monoclinic BaAg3Bi2 (space group C2/m, #12) by r2SCAN+rVV10 -> E_f -0.34 eV/atom
hexagonal SrGa2 (space group P6/mmm, #191) by DFT (r2SCAN) -> E_f -0.60 eV/atom
trigonal Ni3AuSn2 (space group P-3m1, #164) by PET-OMat-S (machine-learned potential) -> E_f -0.13 eV/atom
spinel ZnCo2S4 by DFT (r2SCAN) -> E_f -0.65 eV/atom
Nb7Fe8Sb8 (space group F-43m) by DFT (r2SCAN) -> E_f -0.15 eV/atom
tetragonal CeMn2Si2 (space group I4/mmm, #139) by DFT (r2SCAN) -> E_f -0.61 eV/atom
Na2In2GeSe6 (space group Cc) by RPBE -> E_f -0.68 eV/atom
monoclinic ScAg3As2O8 (space group C2/m, #12) by DFT (PBEsol) -> E_f -1.32 eV/atom
tetragonal HfTaWB2 (space group P4/mbm, #127) by DFT (PBEsol) -> E_f -0.69 eV/atom
Ag7SnTe6 (space group R3) by r2SCAN+rVV10 -> E_f -0.05 eV/atom
tetragonal LaBi2 (space group P4/nmm, #129) by DFT (PBEsol) -> E_f -0.69 eV/atom
tetragonal Ba2Ca2SbBiS (space group I4mm, #107) by DFT (LDA) -> E_f -1.43 eV/atom